Calculated properties

Compound  Space group  Theory  Result
AlLaSn  P4/nmm  MACE-MPA-0 (machine-learned potential)  unit cell volume (Z = 2) 161.7 Å³
Ge₂Si₃  Imm2  PBEsol  unit cell volume 420.4 Å³; number of formula units Z 4; volume per atom 21.02 Å³